DFT results

Compound, Symmetry, System, Theory, Mean outward displacement of first-shell atoms from the defect site [Å], Maximum displacement of a host atom from its unrelaxed position [Å]
Au12CuIn3, Amm2, "neutral Au vacancy (site 1 of 7), 32-atom cell", r2SCAN, -0.056, 0.159
tetragonal ordered ZnS0.75Te0.25, P-4m2, "neutral S vacancy defect (Vac_S) (site 2 of 2), 32-atom host supercell", PBEsol, -0.100, 0.636
tetragonal SrRh2SiAs, I4mm, "neutral Si on the Rh site (Si_Rh), 25-atom host supercell", r2SCAN, 0.023, 0.101
FePtPdNi, Amm2, "neutral Pt-on-Ni antisite (site 1 of 2), 32-atom cell", r2SCAN, 0.046, 0.080